Calculated properties

| compound | method | bulk modulus [GPa] |
|---|---|---|
| half-Heusler ZrCoAs | DFT-PBEsol | 168 |